Computed values

Within r2SCAN + spin-orbit coupling, orthorhombic TlV2O4(IO3)3 (Ima2, #46) is found to have a spin splitting of the valence band of 3 meV and a spin-splitting energy ΔE (CB) of 0.00 meV.
BaPtSi3 (I4mm) was studied in r2SCAN meta-GGA, where its volume-specific absorption cross-section σ_abs/V of a small sphere in H₂O (400–700 nm) equals 15 μm²/μm³ and its volume-specific absorption cross-section σ_abs/V of a small sphere in H₂O (700–1350 nm) equals 5.4 μm²/μm³.
Within r2SCAN+D3(BJ)-ATM+SOC, the (001) surface of Sc3Se (Cmcm) (8.5 Å film) is found to have an electronic density of states near the Fermi level (within about 0.2 eV) of 1.128 states/eV per atom.
hexagonal La2Co7 was studied in r2SCAN meta-GGA, where its magnetisation μ_0M equals 0.81 T and its degree of spin polarisation at the Fermi energy equals -67 %. In experiments on it, the saturation moment per atom is 0.733 μB.
Within DFT (PBEsol), hexagonal CaZn2Si2 (P63/mmc, #194) is found to have a density of 3.856 g cm⁻³, a mean nearest-neighbour distance of 2.544 Å, a unit-cell parameter a of 4.148 Å, a lattice constant c of 13.12 Å and an average distance from the Zn site to its 4 nearest neighbors of 2.459 Å.
EuCuGa3 (I4mm) was studied in r2SCAN meta-GGA, where its optical reflectivity R at 450 nm equals 53 %, its optical reflectivity R at 550 nm equals 58 %, its optical reflectivity R at 633 nm equals 57 % and its optical reflectivity R at 650 nm equals 57 %.
Within r2SCAN+U+rVV10, monoclinic GeV2I6 (C2/m, #12) is found to have a ΔE_f of -0.61 eV per atom.
Within HSEsol, Sr7Ga16PoTe16Se16 (P2) is found to have a ΔE_f of -0.94 eV per atom.
Within HSE06 hybrid DFT, the Ta–F complex (TaHf–FO) in ordered Hf0.5Zr0.5O2 (Pc, #7) (atomically ordered alloy) (remark: F_O–Ta_Hf(-6) may not be converged; some electrons of F_O–Ta_Hf(-6) may be the host's own) is found to have an E(2-/6-) - E_VBM of 5.44 eV and an E_CBM - E(2-/6-) of 0.14 eV.
tetragonal K2Mg2SbP (P4mm, #99) (superlattice with 1/1 periodicity) was studied in DFT-LDA, where its theoretical band gap equals 1.01 eV.
Ba2Mg6ZnIn (R-3m) was studied in r2SCAN meta-GGA, where its main component V_zz of the EFG tensor at Ba equals -5.61 ×10²¹ V/m², its η of the EFG at Ba equals 0.00, its absolute value of eQV_zz/h at the barium nucleus equals 32.0 MHz, its highest-frequency Ba NQR line equals 16.0 MHz, its main component V_zz of the EFG tensor at Mg equals -1.55 ×10²¹ V/m² and its η of the EFG at Mg equals 0.16.
Within r2SCAN+rVV10, a-SnZnGaOx (Sn:Zn:Ga = 71:22:7) (remark: a learned potential made the glass) is found to have a density of 6.296 g cm⁻³, an elastic modulus of 122 GPa, a mean number of nearest neighbours around a cation of 5.46, a bond length (mean) of 2.043 Å and a ΔE_f of -1.74 eV per atom.
orthorhombic LaAuO2 (Immm, #71) (600 K) was studied in r2SCAN meta-GGA, where its κ_L equals 4.5 W/mK, its κ_lat without phonon-isotope scattering equals 4.5 W/mK, its κ_ph with boundary scattering for 100 nm grains equals 3.1 W/mK, its lattice contribution to the thermal diffusivity equals 2.1 mm²/s, its volumetric specific heat at constant volume equals 2.12 MJ/(m³ K) and its C_v-weighted anharmonic phonon linewidth as % of frequency equals 4.1.
cubic calcium metasilicate perovskite was studied in r2SCAN meta-GGA, where its theoretical min. direct gap equals 5.97 eV.
Within r2SCAN+rVV10 shifted to the HSE06 gap, triclinic C10H20O3S2 (P-1, #2) is found to have a long-wavelength index of refraction of 1.66, an optical dielectric constant of 2.77, an optical constant n at 589 nm of 1.68, a birefringence in the long-wavelength limit of 0.078, a 589 nm birefringence of 0.082 and an Abbe value of 51.
Within r2SCAN+rVV10, triclinic C12H16Br2CuN4O2 (P-1, #2) is found to have a K_0 of 13 GPa.
rhombohedral MoS2(0001) grown on InGaP2(112) [zincblende (110)] was studied in r2SCAN+rVV10, where its work of interfacial separation equals 0.27 J m⁻², its minimum distance across the interface d_min equals 3.27 Å and its interface dipole potential equals 0.07 eV.
Within HSE06 hybrid DFT, hexagonal NbAg2 (P6/mmm, #191) is found to have a theoretical band gap of 0.00 eV.
Hole-type charge carriers in tetragonal CuZn2AlTe4 (I-42m, #121) was studied in HSE06 + spin-orbit coupling, where its thermoelectric power (TEP) at 600 K with doping of 1e+18 per cubic centimetre equals 554 uV/K, its thermoelectric power (TEP) at 600 K with doping of 1e+19 per cubic centimetre equals 357 uV/K, its thermoelectric power (TEP) at 600 K with doping of 1e+20 per cubic centimetre equals 176 uV/K and its thermoelectric power (TEP) at 600 K with doping of 1e+21 per cubic centimetre equals 62 uV/K.
half-Heusler ZrNiSn (F-43m) (pair: Sn Zr) was studied in PET-OMATPES scaled to r2SCAN, in a cluster expansion on structures that the potential relaxed and DFT didn't, where its proportion of anti-site defects at 1000 K (MLIP-based CE, DFT-scaled) equals 0.0 % and its ordering energy ΔE_ord (CE of a machine-learned interatomic potential, with scaling to DFT) equals 480 meV/atom.
Within r2SCAN meta-GGA, tetragonal FeRhIr2 (P4/mmm, #123) is found to have a mean Bader basin volume V_Bader of Fe of 9.4 Å³, a mean Bader basin volume V_Bader of Rh of 13.1 Å³ and a mean Bader basin volume V_Bader of Ir of 15.9 Å³.
Within r2SCAN meta-GGA, tetragonal CaCoRhSi2 (I-4m2, #119) is found to have a modulus of elasticity in shear of 85.0 GPa, a Young's modulus E of 208 GPa, a transverse contraction ratio of 0.22, a density of 5.45 g cm⁻³, a bulk modulus of 124 GPa and a universal anisotropy index A^U of 0.20.
tetragonal Ti2Ir3CuSi4 (P-4m2, #115) was studied in PET-OMat-S (machine-learned potential), where its min. optical phonon freq. at Γ (imag. as negative) equals 47.37 cm-1.
CaCo2Pt2 (I4/mmm) was studied in r2SCAN meta-GGA, where its largest local moment equals 2.12 Bohr magnetons, its magnetisation μ_0M equals 0.61 T, its absolute DOS spin polarization at E_F equals 74 % and its energy gain of the FM state over the most stable alternative spin configuration equals 59 meV per magnetic atom.
Within r2SCAN meta-GGA, Sm2Ir2Ga (Immm) (remark: 4f moments left out) is found to have a magnetic moment per atom of 0.00 Bohr magnetons per atom.
Within PET-OMat-S (machine-learned potential), hexagonal Ni3CoInBi (P-6m2, #187) is found to have a min. optical phonon freq. at Γ (imag. as negative) of 41.71 cm-1.
BaHg2F6 (P-31m) was studied in r2SCAN meta-GGA, where its E above hull equals 75 meV/atom, its cohesive energy (E_coh) equals 3.31 eV per atom, its density equals 6.26 g cm⁻³ and its spin-orbit-corrected formation energy per atom equals -2.385 eV per atom.
Fr2KAl3F12 (R-3m) was studied in r2SCAN meta-GGA, where its K 3p orbital occupancy per atom equals 6.0, its band center ε_3p − E_VBM of occupied K states equals -8.89 eV, its Al 3p orbital occupancy per atom equals 0.5, its band center ε_3p − E_VBM of occupied Al states equals -3.49 eV, its F 2p orbital occupancy per atom equals 5.7 and its band center ε_2p − E_VBM of occupied F states equals -1.71 eV.
Within HSE06 hybrid DFT, Fe2Co5Ni3 (P3m1) (remark: doubtful: it includes the strain energy of another functional's geometry) is found to have a ΔE_f of 0.03 eV per atom.
triclinic BiCuIrO5 (P-1, #2) was studied in r2SCAN+U, where its absolute value of eQV_zz/h at the copper nucleus equals 50.1 MHz and its highest-frequency Cu NQR line equals 25.4 MHz.
cubic LuRh3C (Pm-3m, #221) was studied in r2SCAN meta-GGA, where its color coordinate L* equals 79, its CIE a* equals -7, its CIE b* equals 2 and its CIELAB chroma C* equals 7.
hexagonal SrCaSn (P63/mmc, #194) was studied in r2SCAN meta-GGA, where its DOS at E_F with SOC equals 0.08 per eV per atom.